Computed values

HSE06 gives NaYIn2I6 [R3] a theoretical band-gap energy of 3.51 eV.
GW (G0W0 from HSE06) gives Be4Zn2Se5Te [P3m1] a theoretical band-gap energy of 3.47 eV.
r2SCAN+rVV10 predicts that rhombohedral Hg3Al2Se6 [R3] has a theoretical band-gap energy of 0.98 eV.
PBEsol predicts that orthorhombic Rh2CuNiAl2 [Fmm2] has a theoretical band-gap energy of 0.00 eV.
LDA gives HfAu6Ga [P4/mmm] a theoretical band-gap energy of 0.00 eV.
r2SCAN+rVV10 gives monoclinic PdPtBi4 [P21/c] a theoretical band-gap energy of 0.00 eV.
HSE06 predicts that Al6PSb5 [Pmmm] (at 1.5 GPa) has a theoretical band-gap energy of 0.00 eV.
DD-PBE0 predicts that rhombohedral ScIn2AlN4 [R-3m] (+3.6% biaxial strain parallel to (0001), zero out-of-plane strain) has a theoretical band-gap energy of 2.03 eV.
HSE06 predicts that rhombohedral Na2CaMnBr6 [R3] has a theoretical band-gap energy of 5.24 eV.
r2SCAN+U gives monoclinic MgV6O15 [Cm] a theoretical band-gap energy of 0.00 eV.
GFN1-xTB (tight binding) predicts that B5N3As2 [Cm] (+1% biaxial strain in the (001) plane) has a theoretical band-gap energy of 2.09 eV.
HSE06+D3 predicts that hexagonal Li3As [P63/mmc] has a theoretical band-gap energy of 1.01 eV.
SOGGA gives monoclinic C4O6 [P21/c] (at a pressure of 2 GPa) a theoretical band-gap energy of 3.72 eV.
HSE06 predicts that monoclinic Ca2TiReO6 [P21/m] has a theoretical band-gap energy of 2.22 eV.
GLLB-SC gives high quartz (SiO2) (-1.6% [0001] uniaxial strain) a theoretical band-gap energy of 9.84 eV. Measurements on unstrained SiO2 (phase not stated) find a band gap of 9.0 eV (indirect).
HSE06 predicts that orthorhombic C6H6O6U [Pnnm] has a theoretical band-gap energy of 4.01 eV.
r2SCAN+rVV10 predicts that orthorhombic CdVO3Cl [Pnma] has a theoretical band-gap energy of 2.94 eV.
r2SCAN+U gives orthorhombic BaSr7Mn2Ti6O24 [Amm2] a theoretical band-gap energy of 1.17 eV.
vdW-DF2 gives Ag2CdGeS3Te [P1] a theoretical band-gap energy of 0.00 eV.
HSE06+D3(BJ) gives Ga2Se2S3 [C2/m] a theoretical band-gap energy of 1.64 eV.
r2SCAN gives tetragonal Nb3Au2 [I4/mmm] (-3% [001] uniaxial strain) a theoretical band-gap energy of 0.00 eV.
r2SCAN predicts that tetragonal Ba2Ag4Sn3Ge [P-4m2] has a theoretical band-gap energy of 0.00 eV.
CAM-B3LYP predicts that monoclinic Ba2ZnV2O8 [P21/c] (geometry: r2SCAN) has a theoretical band-gap energy of 8.35 eV.
HSE06 predicts that triclinic C14H9Cl2NO5 [P-1] has a theoretical band-gap energy of 3.36 eV.